Simulation summary

NaInO₂ [R3̄m] by DFT (r2SCAN) -> unit cell volume (hexagonal axes, Z = 3) 148.4 Å³
In₄N₂S₂Se [C2/m] by hybrid DFT (HSE06) -> cell volume (Z = 2) 362.1 Å³
MgPbBr₄ [P2/m] by r2SCAN+D3(BJ) -> unit-cell volume 186.2 Å³, number of formula units Z 1
C₆H₈N₂O₂Te [P2₁/c] by rVV10 -> volume of the unit cell (76 atoms) 788.5 Å³, volume per atom 10.37 Å³
Cs3Ag2I [P4/mmm] by hybrid DFT (HSE06) -> volume of the unit cell 293.2 Å³, number of formula units Z 1
RuIr₆Ag₃ [P3m1] by DFT-PBEsol -> unit cell volume 147.0 Å³, number of formula units Z 1
GaAlNAs [P3m1] by DFT-PBEsol -> volume of the unit cell (Z = 1) 65.76 Å³
TiICl₃ [P2₁/m] by r2SCAN+rVV10 -> unit cell volume (10 atoms) 333.3 Å³
Cd₂ZnSe₂Te [Imm2] by Stillinger-Weber (force field) -> unit-cell volume (Z = 2) 334.8 Å³
Ag₃As₁₁ [Cm] by hybrid DFT (HSE06) -> unit cell volume 706.9 Å³, number of formula units Z 2
ScAlN₂ [Pmmn] by DFT-PBEsol -> unit cell volume (8 atoms) 78.31 Å³
Na₂₄AuV₇Cl₄₈ [C2/m] by hybrid DFT (HSE06) -> volume of the unit cell (Z = 2) 4482 Å³
Nb₃Se₂Te₄ [P6̄m2] by vdW-DF3-opt2 -> volume of the unit cell 233.2 Å³, number of atoms in the cell 9
Fe₂Pd₅ [C2/c] by EAM (force field) -> cell volume (Z = 4) 391.4 Å³
BaCaMg₂ [P4/mmm] by DFT (r2SCAN) -> unit cell volume 145.5 Å³, number of formula units Z 1
MgB₁₂H₉ [P3̄m1] by DFT (r2SCAN) -> unit cell volume 465.1 Å³, number of formula units Z 2